First-principles data

* Sb(0001) on BP(110) (zinc blende structure): r²SCAN+rVV10 with HSE06 band edges n-type barrier height 0.98 eV